Computed values

## GaPdRuTi (space group I-4m2)
DFT-LDA results
unit cell volume: 110.6 Å³
number of atoms in the cell: 8

## lanthanum orthotantalate (LaTaO4) (space group I-4m2)
optB88-vdW results
unit cell volume (Z = 2): 198.1 Å³